Computed values

a Pnnm InS(010)/P63/mmc MoTe2(0001) junction, coincidence cell 2 was studied in r²SCAN+rVV10, where its work of separation equals 0.256 J/m², its shortest distance across equals 3.57 Å and its interface dipole equals 0.269 eV.

an I-43d Bi4Ge3O12(110)/F-43m ZnTe(110) junction was studied in r²SCAN+rVV10, where its work of separation equals 0.44 J/m², its shortest distance across equals 1.91 Å and its interface dipole equals -0.69 eV.

Within r²SCAN+rVV10, a P63/mmc Zr(0001)/P6422 TaSi2(0001) junction is found to have a work of separation of 4.44 J/m², a shortest distance across of 2.53 Å and a contact potential of 0.16 eV.

a P21/c PrCuS2(001)/P21/m V2O5(001) junction was studied in r²SCAN+rVV10, where its work of separation equals 0.808 J/m², its shortest distance across equals 2.39 Å and its interface dipole equals -2.06 eV.